formula & symmetry & system & method & remark & result \\
\hline
Sr2Pd4In3Ga & P-4m2 & - & r2SCAN & - & Sr-4d N(EF) per eV per Sr atom 0.45; Pd-4d N(EF) per eV per Pd atom 0.21; In-5s N(EF) per eV per In atom 0.080; In-5p N(EF) per eV per In atom 0.56; Ga-4s N(EF) per eV per Ga atom 0.050; Ga-4p N(EF) per eV per Ga atom 0.60 \\
MgCd6S7 & No. 160 & - & GAM & - & computed lowest direct band-gap energy E_dir 1.698 eV \\
C14H28CoN2O12 & No. 2 & - & r2SCAN+U+rVV10 & - & ratio of bulk modulus to shear modulus 2.72; longitudinal sound velocity 3.98 km/s; transverse elastic wave velocity vt 1.98 km/s; average elastic wave velocity vm 2.22 km/s; Debye temperature 323 K; κ_min 1.1 W/mK \\
Ca2WTeO8 & No. 3 & Va_O^{×} & r2SCAN & - & change in total cell magnetization due to one vacancy 0.00 Bohr magnetons \\
AlB2P2As & I-4m2 & - & PBEsol+D3(BJ) & doubtful & electron effective mass m* 0.38 m₀ \\
Ca2Pt3CuSn4 & P-4m2 & - & r2SCAN & - & ⟨q_Bader⟩(Ca) 1.46 e; ⟨q_Bader⟩(Pt) -1.43 e; ⟨q_Bader⟩(Cu) -0.24 e; ⟨q_Bader⟩(Sn) 0.40 e \\
Nb2Se9 & No. 2 & n-type carriers & r2SCAN + SOC & The undoped crystal's own electrons and holes change the coefficient by 10 μV/K or more up to 10¹⁹ per cm³ at 900 K, and the second set's often at heavier doping and lower temperature too. Those values hang on the gap, and on giving electrons and holes the same relaxation time. r2SCAN usually makes a gap too narrow. HSE06 gives these bands a gap of 1.48 eV & 900 K Seebeck coefficient when doped to 1e+18 carriers per cubic centimeter -444 μV K⁻¹; 900 K Seebeck coefficient when doped to 1e+19 carriers per cubic centimeter -507 μV K⁻¹; 900 K Seebeck coefficient when doped to 1e+20 carriers per cubic centimeter -335 μV K⁻¹; 900 K Seebeck coefficient when doped to 1e+21 carriers per cubic centimeter -136 μV K⁻¹ \\
Sc3GaTe2 & C2/m & - & r2SCAN & - & main component Vzz of the EFG tensor at Ga -0.94 ×10²¹ V/m²; Ga-site field-gradient asymmetry parameter 0.18; abs(CQ) for Ga 3.89 MHz; highest NQR transition frequency for Ga 1.95 MHz \\
Y12Fe6In & No. 204 & - & r2SCAN & - & plasma frequency ωp 1.65 eV; root mean square (RMS) electron velocity on the Fermi surface 1.79 ×10⁵ m/s; electrical resistivity times electron MFP 34.0 ×10⁻¹⁶ Ω m²; spin polarization of the current -1 % \\
CaZnF5 & C2/c & - & r2SCAN & - & magnetization M 0.14 μB per atom \\
Bi2SeS2 & Immm & - & r2SCAN+rVV10 & - & VB1–VB2 splitting 0.57 eV \\
SrMg2P2 & No. 164 & - & Boltzmann equation in r2SCAN & - & BTE-calculated mean phonon thermal conductivity κph at 300 K using the r²SCAN functional 7.45 W/mK; smallest principal value of the lattice thermal conductivity tensor at 300 K from the Boltzmann transport equation with r²SCAN 6.36 W/mK; anisotropy factor κ_lat(max)/κ_lat(min) at T = 300 K from the BTE with the r2SCAN meta-GGA 1.26; r2SCAN Boltzmann-equation mean phonon linewidth relative to frequency at 300 K 1.10 %; relative coherence contribution to the lattice thermal conductivity at 300 K (BTE, r2SCAN) 1.00 % \\
Pb2In2O5 & No. 123 & - & HSE06 & - & frequency of the lowest Γ-point optical mode (negative values denote imaginary frequencies) -164.2 cm^-1 \\
tetragonal CuGaTe2(103) on top of orthorhombic Sb2S3(100) & - & - & r2SCAN+rVV10 with HSE06 band edges & - & Ev(CuGaTe2) - Ev(Sb2S3) 0.956 eV; Ec(CuGaTe2) - Ec(Sb2S3) 0.370 eV \\
SnSb2Te4 & No. 166 & (0001) biaxial strain, ε = -1.2% & HISS & - & computed bandgap energy 0.64 eV \\
WMoNiB2 & No. 44 & - & r2SCAN & - & shear modulus 203 GPa; Young modulus 506 GPa; Poisson's ratio 0.25; ρ_calc 11.7 g/cm3; hydrostatic bulk modulus 331 GPa; Ranganathan–Ostoja-Starzewski anisotropy index 0.17 \\